First-principles data

## VMoAs2 (P3m1)
DFT (LDA) results
volume of the unit cell (8 atoms): 119.9 Å³

## triclinic Pb15Zr16PoO48 (#1)
DFT-r2SCAN results
volume of the unit cell (Z = 1): 1166 Å³

## rhombohedral Sr2FeSnO6 (#148)
r²SCAN+U results
volume of the unit cell (hexagonal axes): 372.6 Å³
number of formula units Z: 3

## SeO2Cl2 (Fdd2)
SevenNet-l3i5+D3(BJ) (machine-learned potential) results
remark: doubtful: it relaxed to a cell whose proportions differ from the given one's by over 8%
volume of the unit cell: 895.8 Å³
number of formula units Z: 8

## monoclinic C4H4Br2HgN2 (#15)
MACE-MPA-0+D3(BJ) (machine-learned potential) results
remark: doubtful: it relaxed to a cell whose proportions differ from the given one's by over 8%
volume of the unit cell (52 atoms): 810.9 Å³

## orthorhombic YIrGe (#62)
DFT-r2SCAN results
volume of the unit cell (12 atoms): 224.0 Å³

## trigonal Th2CO2 (#164)
DFT-r2SCAN results
volume of the unit cell: 83.45 Å³
number of formula units Z: 1

## orthorhombic Mg2CdO3 (#71)
SevenNet-0 (machine-learned potential) results
volume of the unit cell (12 atoms): 132.9 Å³

## cubic K2Pb2O3 (#199)
DFT-r2SCAN results
volume of the unit cell: 602.6 Å³
number of atoms in the cell: 28
volume per atom: 21.52 Å³

## CaZn2Al2 (Fmmm)
DFT-PBEsol results
volume of the unit cell (20 atoms): 373.7 Å³

## C40 VSi2 (#181)
rev-vdW-DF2 results
volume of the unit cell: 114.4 Å³
number of formula units Z: 3

## hexagonal Ba2HfTaO6 (#194)
DFT-r2SCAN results
volume of the unit cell (40 atoms): 580.8 Å³